Simulation summary

G0W0@HSE06 with spin-orbit coupling gives Ga$_4$SnSb$_2$Se in I$\bar{4}$2m, tetragonal an E$_{inv}$ (G0W0, negative for inverted bands) of 0.65 eV and a G0W0 class margin of 0.65 eV.